Within r²SCAN, RhMgCaH$_{6}$ (No. 216) is found to have a mass per unit volume of 2.99 g/cc, a cohesive energy E$_{c}$ of 2.95 eV atom⁻¹ and a DOS(E$_{F}$) of 0.141 per eV per atom.